Computed values

At the r2SCAN+U level, Zn2NiO3 in P-3m1 shows a unit cell volume (6 atoms) of 57.18 Å³.